Calculated properties

Compound & Space group & Functional & Result \\
\hline
Cs$_2$ZnSiO$_4$ & Cm & r2SCAN & conventional cell volume 273.4 Å³; number of atoms in the cell 16 \\
Zr5CSb3 & P63/mcm & r2SCAN & unit cell volume 359.3 Å³; number of atoms in the cell 18 \\
HfZrAu$_2$Ge$_4$ & P4mm & r2SCAN & unit cell volume 143.8 Å³; number of atoms in the cell 8; volume per atom 17.98 Å³ \\
Li$_3$Ce$_2$TiSe$_6$ & C2/m & r2SCAN & unit-cell volume 571.2 Å³; number of formula units Z 2; volume per atom 23.80 Å³ \\
Ba$_6$SrTh(BO$_3$)$_6$ & R$\bar{3}$ & PBE0 & volume of the conventional unit cell (hexagonal axes, Z = 3) 1477 Å³; volume per atom 15.39 Å³ \\
Ag$_2$SiS$_3$ & P2$_1$/c & r2SCAN+rVV10 & cell volume V 501.8 Å³; number of atoms in the cell 24 \\
CoAl$_7$ & P2/m & optB88-vdW & conventional cell volume 121.6 Å³; number of atoms in the cell 8 \\
wurtzite HgSe & P63mc & LDA & unit cell volume (Z = 2) 112.6 Å³ \\